Computed values

| Crystal | Space group | measured | Method | C_P (r²SCAN, T = 300 K) [J/(mol K)] |
|---|---|---|---|---|
| BeGaBO4 | I-4 | - | r²SCAN, quasi-harmonic to first order, at constant pressure, with the electrons' part, if any | 100.1 |
| Nd3Te4 | I-43d | - | r²SCAN, quasi-harmonic to first order, at constant pressure, with the electrons' part, if any | 184.8 |
| Li4WO5 | P-1 | - | r²SCAN, quasi-harmonic to first order, at constant pressure, with the electrons' part, if any | 195 |
| ZnInGaO4 | R3m | - | r²SCAN, quasi-harmonic to first order, at constant pressure, with the electrons' part, if any | 137.2 |
| ScGa3S6 | P-31m | - | r²SCAN+rVV10, quasi-harmonic to first order, at constant pressure, with the electrons' part, if any | 223 |
| MgTi4N5 | Immm | - | r²SCAN, quasi-harmonic to first order, at constant pressure, with the electrons' part, if any | 188 |
| Ca2Zr3O8 | C2/m | - | r²SCAN, quasi-harmonic to first order, at constant pressure, with the electrons' part, if any | 257 |
| L21 Co2TiSi | - | - | r²SCAN, quasi-harmonic to first order, at constant pressure, with the electrons' part, if any | 89.6 |
| Ba2TaN3 | C2/c | - | r²SCAN, quasi-harmonic to first order, at constant pressure, with the electrons' part, if any | 125.4 |
| CrZrV2O6 | R3 | - | r²SCAN, quasi-harmonic to first order, at constant pressure, with the electrons' part, if any | 190 |
| Lu2RuAl | P4/mmm | - | r²SCAN, quasi-harmonic to first order, at constant pressure, with the electrons' part, if any | 97.2 |
| Na4Si23 | Pm-3n | - | r²SCAN, quasi-harmonic to first order, at constant pressure, with the electrons' part, if any | 583 |
| NiSeS | F-43m | - | r²SCAN+rVV10, quasi-harmonic to first order, at constant pressure, with the electrons' part, if any | 68.4 |
| BaMg2Si2O7 | Cmcm | - | r²SCAN, quasi-harmonic to first order, at constant pressure, with the electrons' part, if any | 205 |
| Y3InN | Pm-3m | - | r²SCAN, quasi-harmonic to first order, at constant pressure, with the electrons' part, if any | 117.5 |
| Ta3V3C | I4_1/amd | - | r²SCAN, quasi-harmonic to first order, at constant pressure, with the electrons' part, if any | 158.2 |
| Ti2PtN | Cmcm | - | r²SCAN, quasi-harmonic to first order, at constant pressure, with the electrons' part, if any | 84.4 |
| ordered MgSiAs1.5P0.5 | C2 | - | r²SCAN, quasi-harmonic to first order, at constant pressure, with the electrons' part, if any | 87.6 |
| Li2MgSi | P-43m | - | r²SCAN, quasi-harmonic to first order, at constant pressure, with the electrons' part, if any | 90.4 |
| ordered Mg0.8Cd0.2S | R-3m | - | r²SCAN, quasi-harmonic to first order, at constant pressure, with the electrons' part, if any | 47.0 |
| Y2Cu5Be2Al3 | C2/m | - | r²SCAN, quasi-harmonic to first order, at constant pressure, with the electrons' part, if any | 277 |
| Zr6NiSb2 | P-62m | - | r²SCAN, quasi-harmonic to first order, at constant pressure, with the electrons' part, if any | 221.4 |
| FeAl4N5 | I-4 | - | r²SCAN, quasi-harmonic to first order, at constant pressure, with the electrons' part, if any | 159 |
| zinc-blende MnSe | F-43m | MnSe (Fm-3m): heat capacity 51 J/(mol K) (298 K) | r²SCAN, quasi-harmonic to first order, at constant pressure, with the electrons' part, if any | 47.4 |
| PtZn3 | I4/mmm | - | r²SCAN, quasi-harmonic to first order, at constant pressure, with the electrons' part, if any | 100.0 |
| Mn2TiO6 | P42/mnm | - | r²SCAN, quasi-harmonic to first order, at constant pressure, with the electrons' part, if any | 162.0 |
| chernovite-(Y) (YAsO4) | - | heat capacity 120.75 J/(mol K) (single crystal, 298.15 K) | r²SCAN, quasi-harmonic to first order, at constant pressure, with the electrons' part, if any | 110.4 |
| rhombohedral SmOF | - | - | r²SCAN, quasi-harmonic to first order, at constant pressure, with the electrons' part, if any | 64.5 |
| CaO2 | C2/c | - | r²SCAN, quasi-harmonic to first order, at constant pressure, with the electrons' part, if any | 60.9 |
| Li3Ag2F4 | P-3m1 | - | r²SCAN, quasi-harmonic to first order, at constant pressure, with the electrons' part, if any | 208.8 |
| Li4AgF5 | R-3m | - | r²SCAN, quasi-harmonic to first order, at constant pressure, with the electrons' part, if any | 226 |
| Mn3TiN4 | P4/mmm | - | r²SCAN, quasi-harmonic to first order, at constant pressure, with the electrons' part, if any | 166.4 |